Crystal	Symmetry	Functional	Cell volume (12 atoms) [Å³]	Volume per atom [Å³]
tetragonal ordered Hf₀.₇₅Zr₀.₂₅O₂	P4̄2m	r2SCAN meta-GGA	133.7	11.14